First-principles data

1. NaLiSrSiO<sub>4</sub> [No. 82], -2% biaxial strain in the (001) plane: PBEsol lowest ω<sub>opt</sub>(Γ) (< 0 if imaginary) 136.8 cm^-1, average ε<sub>∞</sub> 3.024, mean long-wavelength refractive index 1.739, optical anisotropy Δn (n<sub>e</sub> − n<sub>o</sub>) 0.020
2. CaPbO<sub>3</sub> [No. 148], on the lattice of CaSnO3: r2SCAN lowest ω<sub>opt</sub>(Γ) (< 0 if imaginary) 104.6 cm^-1, average ε<sub>∞</sub> 4.244, mean long-wavelength refractive index 2.060, optical anisotropy Δn (n<sub>e</sub> − n<sub>o</sub>) -0.132
3. Ga<sub>5</sub>PAs<sub>4</sub> [No. 119], +1.6% biaxial strain in the (001) plane, other dimensions held: PBEsol lowest ω<sub>opt</sub>(Γ) (< 0 if imaginary) 60.80 cm^-1
4. ScNb<sub>2</sub>Mg [No. 123]: HISS lowest ω<sub>opt</sub>(Γ) (< 0 if imaginary) 123.9 cm^-1
5. AuCrO<sub>2</sub> [No. 166], on the lattice of AuNiO2: PBEsol lowest ω<sub>opt</sub>(Γ) (< 0 if imaginary) 110.8 cm^-1
6. TaPO<sub>5</sub> [No. 129]: PBEsol lowest ω<sub>opt</sub>(Γ) (< 0 if imaginary) 36.80 cm^-1, average ε<sub>∞</sub> 4.056, mean long-wavelength refractive index 2.014, optical anisotropy Δn (n<sub>e</sub> − n<sub>o</sub>) 0.063
7. ZrAuIn [No. 216]: GAM lowest ω<sub>opt</sub>(Γ) (< 0 if imaginary) 138.3 cm^-1
8. Lu<sub>4</sub>CNO<sub>2</sub> [No. 139]: PBEsol lowest ω<sub>opt</sub>(Γ) (< 0 if imaginary) 130.7 cm^-1, ρ<sub>ab</sub> (phonon-limited, 300 K) 17.25 uOhm cm, e-ph resistivity at room temperature (I ∥ c) 17.48 uOhm cm, electron-phonon interaction constant lambda 0.295, mean free path of electrons at room temperature 12.02 nm
9. Al<sub>2</sub>Sn<sub>2</sub>Se<sub>3</sub>S [No. 42], -3% uniaxial strain along [010]: PET-OMat-S (machine-learned potential) lowest ω<sub>opt</sub>(Γ) (< 0 if imaginary) 48.65 cm^-1
10. LaAuS<sub>2</sub> [No. 11]: PET-OMat-S (machine-learned potential) lowest ω<sub>opt</sub>(Γ) (< 0 if imaginary) 20.88 cm^-1
11. YAg<sub>2</sub>GaS<sub>4</sub> [No. 82]: HSE06 lowest ω<sub>opt</sub>(Γ) (< 0 if imaginary) 35.41 cm^-1
12. Ga<sub>6</sub>O [No. 166]: PBEsol lowest ω<sub>opt</sub>(Γ) (< 0 if imaginary) 48.32 cm^-1
13. Sn<sub>3</sub>PtS<sub>7</sub>Te [No. 160]: MACE-MPA-0 (machine-learned potential) lowest ω<sub>opt</sub>(Γ) (< 0 if imaginary) 57.45 cm^-1
14. CuBS<sub>2</sub> [No. 122], -1% uniaxial strain along [110]: r2SCAN lowest ω<sub>opt</sub>(Γ) (< 0 if imaginary) 104.4 cm^-1, average ε<sub>∞</sub> 7.811, mean long-wavelength refractive index 2.795
15. EuAl<sub>2</sub>GaSi [No. 107]: PBEsol lowest ω<sub>opt</sub>(Γ) (< 0 if imaginary) 110.0 cm^-1
16. BaSi2 [P4332], +1.2% biaxial strain in the (001) plane: PBEsol lowest ω<sub>opt</sub>(Γ) (< 0 if imaginary) 54.10 cm^-1
17. Na<sub>2</sub>ScSbS<sub>4</sub> [No. 10], on the lattice of Na2ScSbSe4: PBEsol lowest ω<sub>opt</sub>(Γ) (< 0 if imaginary) 38.44 cm^-1, average ε<sub>∞</sub> 7.744, mean long-wavelength refractive index 2.783
18. Mg<sub>4</sub>IrRhSn<sub>2</sub> [No. 187]: PBEsol lowest ω<sub>opt</sub>(Γ) (< 0 if imaginary) 66.40 cm^-1
19. Sc3In3Ga2N8 [P2/m]: r2SCAN lowest ω<sub>opt</sub>(Γ) (< 0 if imaginary) 71.83 cm^-1, average ε<sub>∞</sub> 8.457, mean long-wavelength refractive index 2.908
20. IrB<sub>4</sub> [No. 166]: MACE-MPA-0 (machine-learned potential) (remark: doubtful: it relaxed to a cell whose proportions differ from the given one's by over 8%) lowest ω<sub>opt</sub>(Γ) (< 0 if imaginary) 156.3 cm^-1
21. Sc<sub>2</sub>YAl<sub>2</sub>N<sub>5</sub> [No. 160], -1.5% biaxial strain in the (0001) plane: PET-OMat-S+D3(BJ) (machine-learned potential) lowest ω<sub>opt</sub>(Γ) (< 0 if imaginary) 114.5 cm^-1
22. AgAl<sub>4</sub>Si [No. 166]: PBEsol lowest ω<sub>opt</sub>(Γ) (< 0 if imaginary) 71.66 cm^-1, ρ<sub>ab</sub> (phonon-limited, 300 K) 12.53 uOhm cm, e-ph resistivity at room temperature (I ∥ c) 35.12 uOhm cm, electron-phonon interaction constant lambda 0.512, mean free path of electrons at room temperature 9.295 nm
23. FePTe [No. 14]: MACE-MPA-0 (machine-learned potential) lowest ω<sub>opt</sub>(Γ) (< 0 if imaginary) 86.13 cm^-1
24. Y<sub>2</sub>VAsO<sub>8</sub> [No. 119]: r2SCAN lowest ω<sub>opt</sub>(Γ) (< 0 if imaginary) 91.14 cm^-1, directionally averaged lattice thermal conductivity κ<sub>L</sub> at room temperature 9.462 W/m-K, κ<sub>lat</sub> ⊥ c at room temperature 8.221 W/m-K, lattice thermal conductivity κ<sub>L</sub> along c at room temperature 11.95 W/m-K, average lattice thermal conductivity of the isotopically pure crystal at room temperature 9.472 W/m-K
25. Ag<sub>4</sub>CuAu<sub>3</sub>As<sub>4</sub> [No. 121]: MACE-MPA-0 (machine-learned potential) lowest ω<sub>opt</sub>(Γ) (< 0 if imaginary) 28.95 cm^-1
26. In2Al5Sb7 [R3m], on the lattice of In2Ga5Sb7: MACE-MPA-0 (machine-learned potential) lowest ω<sub>opt</sub>(Γ) (< 0 if imaginary) 23.98 cm^-1
27. SrCaMg<sub>4</sub>In<sub>2</sub>Sn<sub>2</sub> [No. 38]: PET-MAD-S 1.6 (machine-learned potential) lowest ω<sub>opt</sub>(Γ) (< 0 if imaginary) 61.94 cm^-1
28. LaLuZrGa<sub>2</sub> [No. 119], at 8 GPa: PBEsol lowest ω<sub>opt</sub>(Γ) (< 0 if imaginary) 86.90 cm^-1
29. Nb<sub>4</sub>B<sub>2</sub>SnO [No. 187]: PBEsol lowest ω<sub>opt</sub>(Γ) (< 0 if imaginary) 62.12 cm^-1
30. Pb2SiGe2 [Cm]: r2SCAN lowest ω<sub>opt</sub>(Γ) (< 0 if imaginary) 13.37 cm^-1
31. InAlTe<sub>3</sub> [No. 36]: BEEF-vdW lowest ω<sub>opt</sub>(Γ) (< 0 if imaginary) 15.34 cm^-1
32. YPtSn [No. 186]: SevenNet-l3i5 (machine-learned potential) lowest ω<sub>opt</sub>(Γ) (< 0 if imaginary) 62.11 cm^-1